Computed values

Mg-La-Zn compound Mg2LaZn2 (space group I4/mmm), (100) surface, 8.6 Å film by r2SCAN -> work function 3.32 eV
Yb5Pd2 (space group C2/c) by r2SCAN -> second-order elastic constant C11 63.5 GPa, second-order elastic constant C12 24.7 GPa, second-order elastic constant C13 33.4 GPa, second-order elastic constant C22 55.5 GPa, second-order elastic constant C23 34.9 GPa, second-order elastic constant C33 72.0 GPa
Pa(SO4)2Br (space group P-3m1) by r2SCAN -> calculated smallest direct gap including spin–orbit coupling (SOC) 1.45 eV
Cu2CdGeTe2Se2 (space group C2) by r2SCAN+rVV10 -> E_form -0.29 eV per atom
K2Na(CO3)(HCO3)·2H2O (space group Pnma) by r2SCAN+rVV10 -> energy above hull (E_hull) 2 meV atom⁻¹, cohesive energy 4.50 eV per atom, D_calc 2.12 g/cm³
thallium iron fluoride Tl3FeF6 (space group P2_1/c) by r2SCAN+U -> separation of the two highest valence bands in the VBM spin channel 0.00 eV
indium aluminum selenide InAlSe2 (space group C2/c), free holes by r2SCAN + SOC (remark: The undoped crystal's own electrons and holes change the coefficient by 10 μV/K or more up to 10¹⁸ per cm³ at 600 K and up to 10¹⁹ at 900 K, and the second set's often at heavier doping and lower temperature too. Those values, of which some even have their sign reversed, hang on the gap, and on giving electrons and holes the same relaxation time. r2SCAN usually makes a gap too narrow. HSE06 gives these bands a gap of 0.56 eV) -> thermoelectric power (TEP) at 600 K with doping of 1e+18 per cubic centimetre 187 uV/K, thermoelectric power (TEP) at 600 K with doping of 1e+19 per cubic centimetre 343 uV/K, thermoelectric power (TEP) at 600 K with doping of 1e+20 per cubic centimetre 171 uV/K, thermoelectric power (TEP) at 600 K with doping of 1e+21 per cubic centimetre 61 uV/K
B2S2O9 (space group C2), 2D slab, 2 layers by HSE06+D3 -> cleavage energy Ecl 0.17 J m-2
manganese carbide Mn7C3 (space group Pnma), neutral C vacancy defect, site 8d at 0.05 0.03 0.86, C-rich by r2SCAN -> unrelaxed defect formation energy 0.65 eV, net moment change 0.3 μ_B
sodium strontium neptunium oxide Na2Sr3NpO6 (space group C2/m) by r2SCAN+U -> total magnetic moment per atom 0.25 μB per atom
strontium cobalt fluoride Sr2CoF6 (space group P2_1/c), (100) surface, outermost layer F, subsurface Sr, F and F, from the bulk band edges by r2SCAN+U -> VBM depth below vacuum 5.43 eV
La-Pt-Zn compound LaPt4Zn (space group Cmmm) by r2SCAN -> imaginary dielectric function ε2 (interband only) at 3 eV 14, imaginary dielectric function ε2 (interband only) at 5 eV 6.9
Lu2O2(O2) (space group C2/m), at 600 K by r2SCAN -> cubic force at classical thermal amplitudes (% of harmonic) 25, four-phonon percentage of the total scattering rate of heat-carrying phonons 6, percentage of lattice thermal conductivity from wave-like tunnelling 3
Pb on AlP(110) by r2SCAN -> specific interfacial energy 0.89 J m-2
VRu2Zn (space group Cmcm) by r2SCAN -> average atomic basin volume of vanadium from Bader analysis 9.1 Å³, average atomic basin volume of ruthenium from Bader analysis 16.6 Å³, average atomic basin volume of zinc from Bader analysis 10.7 Å³
lanthanum silver fluoride LaAgF4 (space group P4/mmm) by r2SCAN -> band gap pressure coefficient -11.2 meV/GPa, calculated bandgap volume deformation potential αV 0.81 eV, calculated direct band gap deformation potential ∂Eg,dir/∂ln V 0.82 eV, bulk modulus 71.9 GPa